DFT results

Crystal & Space group & Case & Functional & Remark & Result \\
\hline
Rb2UOS3 & Immm & - & r2SCAN & - & r²SCAN bandgap excluding SOC 0.93 eV \\
Cr2SrP2 & No. 139 & - & r2SCAN & - & resistivity × MFP, worst axis 70.2 ×10⁻¹⁶ Ω m² \\
AlGa2AsSe3 & No. 8 & (010)-oriented surface & r2SCAN & - & surface IP 5.55 eV \\
TaGa2SbO8 & No. 65 & holes & HSE06 + SOC & - & peak thermoelectric power factor per relaxation time at 300 K 5.1 ×10¹⁰ W/(m K² s); peak thermoelectric power factor per relaxation time at 600 K 15 ×10¹⁰ W/(m K² s); peak thermoelectric power factor per relaxation time at 900 K 31 ×10¹⁰ W/(m K² s) \\
MgBaTe2O7 & No. 40 & - & r2SCAN & - & magnitude of the Mg quadrupole coupling constant 9.14 MHz; highest nuclear quadrupole resonance frequency of magnesium 2.71 MHz \\
SnSc2ZnN4 & No. 6 & lattice parameters set to ZnGa2SnN4 values & r2SCAN & - & electron effective mass m* 0.26 m_0 \\
CrBeTlTe3 & No. 11 & - & HSE06 & - & calculated min. direct gap 1.20 eV \\
Ga3Ni12Nb & No. 123 & - & r2SCAN & - & calculated energy gap 0.00 eV \\
ZnCs2F5 & No. 123 & (001) biaxial strain, ε = +1% & PBEsol & - & minimum optical phonon frequency ω_min at the Γ point (imaginary modes negative) 51.22 cm^-1 \\
Ga2ZnO4 spinel & - & Mg at the Ga position, under the most favorable growth conditions for the defect & r²SCAN with HSE06 band edges & further charges may be stable & defect formation energy at the valence band maximum (q = 0) 1.76 eV; defect formation energy at the valence band maximum (q = -1) 2.71 eV \\
Bi6GeSe10 & No. 166 & - & r²SCAN+rVV10 & - & m_e* (∥ ab) 0.14 m_0; electron effective mass m_e* along the c direction 0.91 m_0 \\
InRuLa & No. 12 & - & r2SCAN & - & R(450 nm) 44 %; R(550 nm) 47 %; R(633 nm) 47 %; R(650 nm) 46 % \\
monoclinic Ga2S3 & - & Mg at the Ga position, on the 4a site, fractional coordinates 0, 0.07, 0 & r²SCAN with HSE06 band edges & further charges may be stable & number of singly occupied orbitals in the 0 charge state 1; number of singly occupied orbitals in the -1 charge state 0.00 \\
V2NiO6 & No. 15 & start: r²SCAN & spin-polarised G0W0@r²SCAN & - & lowest empty d level relative to the conduction band minimum (G0W0 on top of r²SCAN) 0.00 eV \\
Sr4As3 & No. 55 & - & r²SCAN+rVV10 & - & electron effective mass m* 0.67 m_0 \\
Na5P3O10 & No. 15 & - & r2SCAN & - & elastic modulus c46 1.0 GPa \\
BaLaCuCoO5 & P4mm & - & r²SCAN+U & - & E(VB) − E(VB−1) in the spin channel of the valence-band maximum 0.52 eV \\
Bi4VTe7 & P-3m1 & at 300 K & r²SCAN+rVV10 & - & heat-carrier mean free path (median) 25 nm; median phonon group velocity (heat-carrying modes) 1.2 km s⁻¹; median relaxation time of heat-carrying phonons 19 ps \\
CdHoCsTe3 & No. 63 & Zr at the Ho position & r²SCAN+rVV10 with HSE06 band edges & - & unpaired electron count excluding 4f shells at charge +1 0.00; unpaired electron count excluding 4f shells at charge 0 1; unpaired electron count excluding 4f shells at charge -1 2 \\
SnPtLu & No. 189 & (11-21)-oriented surface & r2SCAN & - & surface energy σ 1.14 J/m^2 \\
CuNaF2 & No. 166 & - & G0W0+BSE & - & exciton binding energy (lowest direct state) 2.385 eV; energy of the first bright exciton 4.676 eV; refractive index at λ = 589 nm from the Bethe–Salpeter equation 1.700 \\
Bi4PbBa3O12 & No. 1 & element: O, temperature: 1200, vacancies: 2 & PET-MAD corrected by r²SCAN, by classical dynamics & - & log10 O self-diffusivity (or upper limit) in MD simulations with a DFT-corrected force field at T = 1200 K and 2% O-site vacancy concentration -6.16 cm²/s; log σ_ion (or upper bound) for O at T = 1200 K and 2% O-site vacancy concentration -0.70 log₁₀ of S/cm; Arrhenius barrier E_act for O diffusion at a vacancy fraction of 2% on O sites, by MD with a DFT-corrected force field 0.39 eV \\
MnAg4Y3S8 & No. 12 & - & r2SCAN & - & spontaneous magnetization 0.14 T \\
Rh5Ta4Mg & No. 123 & - & r2SCAN & - & E_form -0.51 eV/atom \\